| Formula | Functional | Remark | Work function of the parted electrode [eV] | Unrelaxed work of separation [J/m²] |
|---|---|---|---|---|
| film of crystalline V3MoC4 on amorphous HfO2, with 2 O/nm² at the interface | r2SCAN | a learned potential made the glass | 5.360 | 2.378 |
| film of Pt3Re on amorphous Al2O3 | r2SCAN | a learned potential made the glass | 5.128 | 1.259 |
| crystalline NbTi on amorphous Al2O3 | r2SCAN | a learned potential made the glass | 4.306 | 3.796 |
| film of crystalline Ir on amorphous ZrO2 | r2SCAN | a learned potential made the glass | 5.535 | 1.370 |
| film of HfW on amorphous Al2O3 | r2SCAN | a learned potential made the glass | 3.505 | 3.588 |
| film of crystalline HfNbC2 on amorphous Al2O3, with 2 O/nm² at the interface | r2SCAN | a learned potential made the glass | 5.437 | 3.276 |
| film of Ta3W on amorphous HfO2 | r2SCAN | a learned potential made the glass | 3.98 | 3.35 |